Computed values

Task: estimate the GFN1-xTB (tight binding) result for anatase titanium dioxide (P = 2.5 GPa) (remark: doubtful).
Answer: electron effective mass 1.01 m_e
When TiO2 (anatase, I41/amd) at ambient pressure is measured, the electron mass is 1 m_e (single crystal).

Q: What does r2SCAN meta-GGA give for hexagonal Mn2SeS in P6_3/mmc, hexagonal?
A: The electron effective mass is 0.82 m_e.